Q: What does RPBE give for the (201) Mg3Pd2 surface (space group P4/mbm, tetragonal) (remark: relaxed again to a c axis 7% longer than its try's)?
A: The DFT (RPBE) adsorption energy for C* is 3.56 eV, the RPBE adsorption energy of CH3 is 0.84 eV and the C adsorption energy minus CH3 adsorption energy (RPBE) is 2.72 eV.